Computed values

Sm3FeO6 (Cmc2_1); r2SCAN+U; Curie temperature (Tc) without the contribution of 4f moments: 13 K; MFA critical temperature neglecting the 4f magnetic moments: 19 K; Weiss temperature neglecting the 4f magnetic moments: 19 K; magnon bandwidth: 3.5 meV; Dsw: 7.7 meV Å²; micromagnetic exchange stiffness: 0.11 pJ/m
SmTiO3 (Pnma); r2SCAN+U; Curie temperature (Tc) without the contribution of 4f moments: 45 K; MFA critical temperature neglecting the 4f magnetic moments: 63 K; Weiss temperature neglecting the 4f magnetic moments: 63 K; magnon bandwidth: 62 meV; Dsw: 86 meV Å²; micromagnetic exchange stiffness: 0.57 pJ/m